Calculated properties

Within HSE06, a substitutionally disordered alloy of Cu2SiSe0.312S2.688 (Cc) is found to have a gap from the valence-band maximum to the conduction-band edge at zone-boundary k = (0, 1, 0) of 2.58 eV, a separation between the VBM and the conduction-band edge close to wave vector (0.6, 0, −0.59) of 2.62 eV and a gap from the valence-band maximum to the conduction-band edge at zone-boundary k = (0.5, 0.5, −0.5) of 2.63 eV. Within r2SCAN+rVV10, C16H12BrNO3 (P-1) is found to have an EFG Vzz (N) of -6.05 ×10²¹ V/m², an EFG asymmetry (N) of 0.30, a N quadrupolar coupling constant CQ (absolute value) of 2.99 MHz, a maximum nitrogen nuclear quadrupole resonance (NQR) frequency of 2.47 MHz, an EFG Vzz (Br) of 73.1 ×10²¹ V/m² and an EFG asymmetry (Br) of 0.12. a film of tetragonal V3B2(100) on tetragonal CdZnTe2(100) [zincblende (110)] was studied in r2SCAN+rVV10, where its shortest film–substrate distance equals 2.12 Å and its dipole-induced potential shift at the interface equals -0.0553 eV. Within r2SCAN+U, La4 Mn1 O13 Si3 (P6_3) is found to have a root-mean-square displacement of oxygen along the c axis at 298 K of 0.092 Å and a √⟨u_⊥c²⟩ of O at 298 K of 0.092 Å. Within r2SCAN+rVV10, Nb1 Se2 Te1 (P2/m) is found to have an unscreened intraband plasma energy of 3.80 eV, a lowest principal unscreened plasma frequency of 1.43 eV, a lowest bulk plasmon energy of 19.59 eV, a localized surface plasmon resonance quality factor −ε1/ε2 at 633 nm of 0.49 and a solar absorptance αs (opaque) of 47 %. CB electrons in As1 Ba1 Mg1 P1 Sr1 (Cmc2_1) was studied in HSE06 with spin–orbit coupling, where its 600 K Seebeck coefficient when doped to 1e+18 carriers per cubic centimeter equals -483 uV/K, its 600 K Seebeck coefficient when doped to 1e+19 carriers per cubic centimeter equals -288 uV/K, its 600 K Seebeck coefficient when doped to 1e+20 carriers per cubic centimeter equals -119 uV/K and its 600 K Seebeck coefficient when doped to 1e+21 carriers per cubic centimeter equals -62 uV/K. K4MnBr6 (potassium manganese bromide) (R-3c) was studied in r2SCAN+U+rVV10 and HSE06, where its low-frequency dielectric constant equals 6.1. Within r2SCAN+rVV10, Rb2CuTaSe4 (rubidium copper tantalum selenide) (Fddd) is found to have a vibrational contribution to the free energy at 50 K of 21 meV atom⁻¹, a vibrational contribution to the free energy at 100 K of 14 meV atom⁻¹, a vibrational contribution to the free energy at 200 K of -15 meV atom⁻¹, a vibrational contribution to the free energy at 298 K of -55 meV atom⁻¹, a vibrational contribution to the free energy at 600 K of -222 meV atom⁻¹ and a vibrational contribution to the free energy at 1000 K of -502 meV atom⁻¹. A substitutionally disordered alloy of LaSb1−xPx (x = 0.244) (Fm-3m) was studied in HSE06, where its calculated band gap Eg equals 0.00 eV. AgNb2B6 (P6/mmm) was studied in PBEsol, where its softest optical mode frequency at q = 0 (negative if unstable) equals 58.88 cm-1. Co2GaGe (cobalt gallium germanide) (P4/mmm) was studied in r2SCAN, where its EFG Vzz (Co) equals -0.25 ×10²¹ V/m², its EFG asymmetry (Co) equals 0.00, its Co quadrupolar coupling constant CQ (absolute value) equals 2.59 MHz, its maximum cobalt nuclear quadrupole resonance (NQR) frequency equals 0.554 MHz, its EFG Vzz (Ga) equals 1.38 ×10²¹ V/m² and its EFG asymmetry (Ga) equals 0.00. Li2HgI4 (lithium mercury iodide) (I-42m) was studied in r2SCAN+rVV10, where its hole effective mass mh* in the (001) plane equals 1.2 m₀ and its hole effective mass along the c axis equals 1.3 m₀. Within r2SCAN, Ag2CuPSe4 (I-4) is found to have a minimum P–Se interatomic distance of 2.25 Å, a minimum Cu–Se interatomic distance of 2.39 Å and a minimum Ag–Se interatomic distance of 2.63 Å. Ni1 O8 S2 (R3) was studied in r2SCAN+U, where its convex hull distance ΔE_hull equals 167 meV atom⁻¹ and its ρ_calc equals 2.74 g/cm³. As1 Ge1 Mg1 P1 (I2_12_12_1) was studied in PBEsol+D3(BJ), where its cell volume per atom equals 22.7 Å³/atom. CeFeGe3 (cerium iron germanide) (I4mm) was studied in r2SCAN, where its mean Bader basin volume V_Bader of Ce equals 20.5 Å^3, its mean Bader basin volume V_Bader of Fe equals 13.8 Å^3 and its mean Bader basin volume V_Bader of Ge equals 19.5 Å^3.